{"formula": "CsCo2ScCl8", "sg": "C2/m, No. 12", "xc": "HSE06", "calculated energy band gap [eV]": 4.22}